* HfZr3 (P63/mmc): r2SCAN formation energy 0.01 eV/atom
* SrRuO₃ (monostrontium ruthenate) (P6₃mc, no. 186): r2SCAN formation energy -1.96 eV/atom
* ZnTl₂GeSe₄ (I4̄2m, no. 121): r2SCAN+rVV10 formation energy -0.54 eV/atom
* Zr₆CN₃ (R3, no. 146): r2SCAN formation energy -1.36 eV/atom
* Cs3MnCl5 (I4/mcm): r2SCAN+U+rVV10 formation energy -2.10 eV/atom
* SnAu₅ (C2, no. 5): MACE-MPA-0 (machine-learned potential) formation energy -0.03 eV/atom; vs observed: SnAu5 (ζ′, hcp, R32): formation enthalpy = -34.8 kJ/mol
* HfZrNi8As4 (Cmmm): MACE-MPA-0 (machine-learned potential) formation energy -0.53 eV/atom
* HfTe₄ (P4/mcc, no. 124): optB88-vdW formation energy -0.49 eV/atom
* HfSc₅N₅ (C2/m, no. 12): r2SCAN formation energy -1.98 eV/atom
* RuTh₂Cl₂ (R3̄m, no. 166): r2SCAN+rVV10 formation energy -1.54 eV/atom
* MnPt5 (P-62m): r2SCAN formation energy -0.26 eV/atom
* Sn(Se₀.₇₄₀₅Te₀.₂₅₉₅)₂ (P3̄m1, no. 164), random solid solution: r2SCAN+rVV10 formation energy -0.35 eV/atom